Simulation summary

formula; space group; method; energy above hull [meV/atom]; cohesive energy [eV/atom]; states at Fermi level [per eV per atom]; unenhanced Sommerfeld coefficient [mJ/(mol K²)]; density [g/cm³]; formation energy with spin-orbit coupling [eV/atom]
Hf₃V₂Ge₃; P6₃/mcm, #193; r2SCAN; 6; 5.70; 0.38; 7.20; 10.52; -0.696